Calculated properties

Bi3AsSe3 (100) [P21/m, no. 11], Se termination above Bi, from the bulk band edges | r²SCAN+rVV10 | valence band maximum below the vacuum level: 5.14 eV
C13H13AgN4O3S (010) [P-1, no. 2], H termination above 2 H and C, from the bulk band edges | r²SCAN+rVV10 | valence band maximum below the vacuum level: 4.97 eV
Mg2Sn2As3P (001) [C2, no. 5], half a layer of As termination above Mg, from the bulk band edges | HSE06 | valence band maximum below the vacuum level: 4.97 eV
NbS2H, two-dimensional crystal, two monolayers in the same orientation, sulfur above hydrogen | HSE06+D3 | valence band maximum below the vacuum level: 6.80 eV
osmium(IV) bromide (OsBr4) [Pbca, no. 61], (001) surface, 2 Br termination above Os, from the bulk band edges | HSE06 | valence band maximum below the vacuum level: 6.75 eV
RbScTe2 (11-20) [R-3m, no. 166], 6.4 Å thin film | r2SCAN | valence band maximum below the vacuum level: 4.19 eV
strontium tellurite (SrTeO3) [P21/c, no. 14], (001) surface, O termination above Sr, from the bulk band edges | HSE06 | valence band maximum below the vacuum level: 5.88 eV
BeGeN2 (100) [Pna21, no. 33], 5.1 Å thin film | r2SCAN | valence band maximum below the vacuum level: 5.76 eV
LaAuO3 (100) [P21/m, no. 11], 11.4 Å thin film | HSEsol | valence band maximum below the vacuum level: 5.25 eV
ordered Cd0.5Zn0.5S (010) [Pmc21, no. 26], CdS termination above Zn, from the bulk band edges | r2SCAN | valence band maximum below the vacuum level: 6.13 eV
La2Ni2O5 (011) [C2/c, no. 15], O termination above 2 O, from the bulk band edges | HSE06 | valence band maximum below the vacuum level: 5.60 eV
CuGaGeTe4 [I-4], (100) surface, ending in 2 Te over CuGaGe, from the bulk band edges | HSE06 | valence band maximum below the vacuum level: 4.77 eV
Sn3(P2O7)2 (11-1) [P21/c, no. 14], O termination above SnO, P and SnO, from the bulk band edges | HSE06 | valence band maximum below the vacuum level: 7.62 eV
Ag2HgSnTe2Se2 (001) [C2, no. 5], half a layer of Hg termination above Te, from the bulk band edges | r²SCAN+rVV10 | valence band maximum below the vacuum level: 5.14 eV
Ba3Sr4O7 (011) [Immm, no. 71], half a layer of O termination above Sr, O, Sr, O and Ba, from the bulk band edges | r2SCAN | valence band maximum below the vacuum level: 3.62 eV
ordered PbS0.6Te0.4 (010) [R-3m, no. 166], 6.5 Å thin film | HISS | valence band maximum below the vacuum level: 4.62 eV
BaHfSi3O9 (0001) [P-6c2, no. 188], half a layer of BaHf termination above 3 O, from the bulk band edges | HSE06 | valence band maximum below the vacuum level: 4.46 eV
Nb2Ru3Ge2 (10-14) [R3m, no. 160], half a layer of Ru termination above NbGe, from the bulk band edges | HSE06 | valence band maximum below the vacuum level: 4.28 eV
ordered AlSb0.75As0.25 (210) [P-43m, no. 215], half a layer of SbAs termination above Al, from the bulk band edges | r²SCAN+rVV10 | valence band maximum below the vacuum level: 5.35 eV
MgGa2F6 (31-1) [C2/c, no. 15], half a layer of F termination above F, half a layer of F and F, from the bulk band edges | r2SCAN | valence band maximum below the vacuum level: 8.42 eV
caesium iodate (CsIO3) [P21/m, no. 11], (001) surface | r2SCAN | valence band maximum below the vacuum level: 6.16 eV
Zr3O3N2 [C2/c], (101) surface | r2SCAN | valence band maximum below the vacuum level: 5.15 eV
MgP2 (101) [P43212, no. 96], MgP termination above P, from the bulk band edges | r2SCAN | valence band maximum below the vacuum level: 5.33 eV
barium copper tin sulfide (BaCu2SnS4) [P3121, no. 152], (10-10) surface, S termination above CuS, from the bulk band edges | r2SCAN | valence band maximum below the vacuum level: 4.59 eV